Calculated properties

When SrZnBiH (P3m1) is calculated with r2SCAN shifted to the HSE06 gap, the long-wavelength index of refraction is 3.34, the ε_∞ is 11.2, the real refractive index (589 nm) is 3.81, the long-wavelength birefringence is 0.605, the refractive-index anisotropy at 589 nm is 0.695 and the direct absorption onset at α = 1 μm⁻¹ is 1.15 eV.